Computed values

Task: estimate the HSE06 result for pyrite TiO$_{2}$.
Answer: unit cell volume (12 atoms) 113.3 Å³

Q: What does MACE-MPA-0 (machine-learned potential) give for Ag$_{4}$RhCu (I422)?
A: The unit cell volume is 207.5 Å³, the number of formula units Z is 2 and the volume per atom is 17.29 Å³.

Task: estimate the PBEsol+U result for SrSnF6 (R-3m).
Answer: volume of the conventional unit cell (hexagonal axes, 24 atoms) 330.1 Å³

Q: What does PBE give for ZrTiO$_{4}$ (I$\bar{4}$m2)?
A: The unit cell volume (12 atoms) is 157.6 Å³ and the volume per atom is 13.14 Å³.

Q: What does r2SCAN give for Ga5AlP2Sb4 (C2)?
A: The volume of the unit cell is 616.4 Å³ and the number of atoms in the cell is 24.

Q: What does r2SCAN give for LaPtSb (P$\bar{6}$m2)?
A: The unit cell volume is 76.83 Å³ and the number of atoms in the cell is 3.

Task: estimate the LDA result for Mg3CdS4 (P-43m).
Answer: cell volume 182.5 Å³ and number of formula units Z 1

Q: What does PBEsol give for NbMoNi$_{6}$ (P$\bar{6}$m2)?
A: The unit cell volume is 93.27 Å³, the number of formula units Z is 1 and the volume per atom is 11.66 Å³.

Q: What does vdW-DF2 give for TiFe (Pm-3m)?
A: The unit cell volume is 27.08 Å³ and the number of atoms in the cell is 2.

Task: estimate the r²SCAN+rVV10 result for Gd$_{2}$SnO$_{5}$ (Cm).
Answer: cell volume 869.1 Å³ and number of formula units Z 8

Task: estimate the r2SCAN result for Ti$_{6}$Al$_{2}$PN (C2/m).
Answer: cell volume (Z = 2) 305.2 Å³

Task: estimate the r2SCAN result for ZrTiSbAs (P-3m1).
Answer: conventional cell volume 166.2 Å³ and number of formula units Z 2

Q: What does PBEsol give for Hf4TiZn5 (P4/mmm)?
A: The volume of the conventional unit cell (10 atoms) is 168.0 Å³.

Task: estimate the r2SCAN result for InAlO (P3).
Answer: cell volume (Z = 24) 1162 Å³

Q: What does r2SCAN give for Ni2AuCuSn4 (P-31m)?
A: The cell volume V (Z = 3) is 448.9 Å³.

Task: estimate the r2SCAN result for Ti4VC5 (I4/mmm).
Answer: cell volume (20 atoms) 197.4 Å³

Task: estimate the PBEsol result for Cd$_{2}$Be$_{3}$S$_{3}$Se$_{2}$ (Imm2).
Answer: volume of the conventional unit cell (20 atoms) 380.0 Å³ and volume per atom 19.00 Å³

Q: What does PBE give for γ-CsPbI$_{3}$ (Pnma)?
A: The volume of the conventional unit cell (20 atoms) is 1006 Å³.

Q: What does optB88-vdW give for PtSnS2Se (C2/m)?
A: The cell volume is 511.1 Å³ and the number of formula units Z is 4.

Q: What does HSE06 give for NaCd$_{4}$As$_{3}$ (R$\bar{3}$m)?
A: The unit cell volume (hexagonal axes, Z = 3) is 595.2 Å³ and the volume per atom is 24.80 Å³.

Q: What does HSE06 give for PdZnAs (F$\bar{4}$3m)?
A: The unit-cell volume (Z = 4) is 209.5 Å³.

Task: estimate the r2SCAN result for BaAgSi (Immm).
Answer: unit cell volume (Z = 4) 337.1 Å³ and volume per atom 28.09 Å³

Task: estimate the r2SCAN result for KCu(CO$_{3}$)F (Pmc2$_{1}$).
Answer: volume of the unit cell 179.9 Å³ and number of formula units Z 2

Task: estimate the AM05 result for CsTlPb$_{2}$Br$_{6}$ (Pmn2$_{1}$).
Answer: unit cell volume (20 atoms) 743.2 Å³

Task: estimate the WC result for LiHfPdAl (F$\bar{4}$3m).
Answer: volume of the unit cell 246.9 Å³ and number of formula units Z 4

Q: What does r²SCAN+rVV10 give for ThTe$_{4}$ (I422)?
A: The cell volume is 347.1 Å³ and the number of formula units Z is 2.

Q: What does PET-MAD-S 1.6 (machine-learned potential) give for hexagonal perovskite CsMgCl$_{3}$?
A: The unit cell volume (10 atoms) is 285.9 Å³ and the volume per atom is 28.59 Å³.

Task: estimate the PBEsol result for Rh3CuNi4 (P4/mmm).
Answer: unit cell volume 93.88 Å³ and number of atoms in the cell 8

Q: What does r2SCAN give for Pb$_{5}$CdS$_{6}$ (C2/m)?
A: The conventional cell volume (24 atoms) is 615.2 Å³.

Q: What does r²SCAN-L give for trigonal ordered Ba0.5Sr0.5RhO3 (P3m1, #156)?
A: The volume of the unit cell (10 atoms) is 140.7 Å³.

Task: estimate the r²SCAN+rVV10 result for InGa$_{3}$Se$_{6}$ (P1).
Answer: volume of the unit cell (10 atoms) 257.5 Å³

Task: estimate the r2SCAN result for Ti$_{3}$Mo$_{2}$Au$_{3}$C$_{4}$ (P6$_{3}$/mmc).
Answer: unit cell volume (24 atoms) 302.6 Å³